Computed values

Pd2AsTe (P-6m2, No. 187)
functional: mBEEF
cell volume V: 75.88 Å³
number of formula units Z: 1
volume per atom: 18.97 Å³

titanium tungsten phosphide Ti2WP2 (P4/mbm, No. 127)
functional: HSE
cell volume V: 138.5 Å³
number of formula units Z: 2

calcium digermanide (CaGe2) (P-3m1, No. 164)
functional: GGA-PBE
unit cell volume: 71.18 Å³
number of formula units Z: 1

lithium lanthanum titanium oxide LiLaTi2O6 (R3, No. 146)
functional: r²SCAN
cell volume V (hexagonal axes, Z = 3): 341.7 Å³

indium tin bromide InSnBr3 (Cmcm, No. 63)
functional: r²SCAN+rVV10
conventional cell volume (20 atoms): 653.4 Å³

In5P2As3 (R3m, No. 160)
functional: DFT-LDA
conventional cell volume (hexagonal axes, 30 atoms): 788.3 Å³
volume per atom: 26.28 Å³

cesium silver tantalum sulfide Cs2AgTaS4 (Fddd, No. 70)
functional: r²SCAN+rVV10
unit-cell volume (64 atoms): 2036 Å³

Sn2P2S6 (R-3)
functional: r²SCAN+rVV10
cell volume (hexagonal axes): 721.8 Å³
number of atoms in the cell: 30

CaMgAu2 (P4/mmm)
functional: MS-B86bl
cell volume: 83.70 Å³
number of atoms in the cell: 4
volume per atom: 20.93 Å³

spinel CoRh2S4
functional: r²SCANh
volume of the conventional unit cell (Z = 8): 961.0 Å³

Li5PTe (P4/mmm, No. 123)
functional: MS2
unit cell volume: 118.3 Å³
number of formula units Z: 1
volume per atom: 16.89 Å³

potassium palladium antimonide KPd2Sb (Pnma, No. 62)
functional: r²SCAN
conventional cell volume (16 atoms): 369.1 Å³

CsKNaAu3Bi2 (R3m, No. 160)
functional: AM05
volume of the conventional unit cell (hexagonal axes, Z = 3): 735.1 Å³

Si6SnGe5 (P31m)
functional: r²SCAN
cell volume (12 atoms): 266.6 Å³

europium aluminum hydride EuAl2H8 (P-1, No. 2)
functional: r²SCAN
conventional cell volume: 105.6 Å³
number of atoms in the cell: 11

Heusler TmAg2In
functional: r²SCAN
unit cell volume (Z = 4): 325.8 Å³

Ag2GeTe3 (Cmc21)
functional: r²SCAN
unit cell volume: 753.7 Å³
number of formula units Z: 4

rubidium scandium iodide RbScI4 (C2/c, No. 15)
functional: r²SCAN+rVV10
unit cell volume: 1232 Å³
number of atoms in the cell: 24

In5AsSb4 (Cm, No. 8)
functional: r²SCAN
unit cell volume: 676.2 Å³
number of formula units Z: 2

2H-WTe2 (P63/mmc)
functional: vdW-DF-C09
unit cell volume (Z = 2): 148.8 Å³

Sc6As2S (C2/m, No. 12)
functional: PET-OMAD-S (machine-learned potential)
cell volume (Z = 2): 354.9 Å³

Sr-Mg-Cu-Sn compound SrMgCu4Sn2 (R-3m, No. 166)
functional: SevenNet-l3i5 (machine-learned potential)
cell volume V (hexagonal axes): 458.9 Å³
number of formula units Z: 3
volume per atom: 19.12 Å³

Ta-Rh-Al compound TaRh2Al3 (P4/mmm, No. 123)
functional: r²SCAN-L
cell volume V (Z = 1): 86.33 Å³

strontium manganese tin oxide Sr4MnSn3O12 (P4/mmm, No. 123)
functional: PBE+U
volume of the unit cell: 268.8 Å³
number of formula units Z: 1